crystal, space group, theory, result
La2AgSn2, P4/mbm, r2SCAN meta-GGA, mean Bader basin volume (La) 25.9 Å³; mean Bader basin volume (Ag) 29.7 Å³; mean Bader basin volume (Sn) 32.3 Å³
NiTiO3 (0001)/GeSb2Te4 (0001) heterointerface, -, r2SCAN+rVV10 with HSE06 band edges, valence offset (film less substrate) -1.31 eV